formula	space group	system	functional	remark	defect formation energy [eV]
Ca2RhIn8	P4/mmm	neutral In vacancy (site 3 of 3), 33-atom cell, from the pure elements	r2SCAN meta-GGA	doubtful	1.09